Simulation summary

InGa5BAs7 in R3m by DFT-PBEsol => volume of the unit cell (hexagonal axes, 42 atoms) 928.4 Å³
CaMg₂Al₂ in I4/mmm by DFT-r2SCAN => volume of the unit cell (Z = 2) 238.1 Å³